Calculated properties

Formula, Symmetry, Case, Theory, Result
nesquehonite (MgCO₃·3H₂O), -, -, r2SCAN+rVV10, me* (DOS) 0.59 m_0; conduction band effective density of states Nc at 300 K 1.1e+19 cm⁻³; energy separation between the two lowest conduction bands 0.76 eV; hole effective mass mp* 19 m_0; hole density-of-states effective mass 16 m_0; valence-band effective DOS at 300 K 1.6e+21 cm⁻³
In1 Pt1 Si1, No. 129, -, r²SCAN, "absorption cross section per particle volume (C_abs/V) for a small sphere immersed in water, 400 to 700 nm 21 μm²/μm³; absorption cross section per particle volume (C_abs/V) for a small sphere immersed in water, 700 to 1350 nm 5.4 μm²/μm³"
BaY2TiN4, Cmcm, -, r²SCAN, formation energy relative to the convex hull 58 meV/atom; cohesive energy (E_coh) 5.95 eV per atom; mass density 5.45 g/cm³
Al1 Cu1 Ni1, No. 63, "(001) surface plane, 9.5 Å thick film", EV93, density of electronic states g(E) within roughly 0.2 eV on either side of the Fermi level 0.443 states/eV per atom
Ba2 Ca1 O6 Sb1, No. 148, -, r²SCAN, Ba-5d N(EF) per eV per Ba atom 0.056; Ca-3d N(EF) per eV per Ca atom 0.017; Sb-5s N(EF) per eV per Sb atom 0.00; Sb-5p N(EF) per eV per Sb atom 0.008; O-2p N(EF) per eV per O atom 0.87
Ag1 Br6 Fe1 Rb2, No. 225, -, r2SCAN+U+rVV10, me* 0.96 m_0
Cu2 Ga1 Mn1 Se4, No. 82, 300 K, r²SCAN, cubic anharmonic force as a percentage of the harmonic force at classical thermal displacements 23; Γ_4ph as a percentage of Γ_total for heat-carrying phonons 16; percentage contribution of tunneling to thermal conductivity 1
Mg3Mn2N4, C2/c, -, r²SCAN, V/N 10.8 Å³/atom
Ag1 B2 O6 Sr2, No. 12, 300 K, r²SCAN, κ-weighted median phonon group velocity for transport along the most conductive direction 2.1 km/s; κ-weighted median phonon lifetime for transport along the most conductive direction 5.5 ps
CsAlThS4, P21/m, -, r2SCAN+rVV10, me*[010] 1.3 m_0; effective electron mass at 7° to the a direction 1.4 m_0; me* at 7° from the ab-plane normal 7.0 m_0
Ba3 Ir1, No. 193, -, r2SCAN+rVV10, density of states at the Fermi energy 0.69 per eV per atom
Al6 La2 Zn3, No. 189, -, r²SCAN, absolute value of the nuclear quadrupole coupling constant of zinc 1.58 MHz; position of the highest-frequency peak in the zinc NQR spectrum 0.434 MHz